hexagonal OSnTi₆ (space group P6₃/m, #176), element: Sn
functional: r2SCAN, calibrated
IS (119Sn): 1.49 mm/s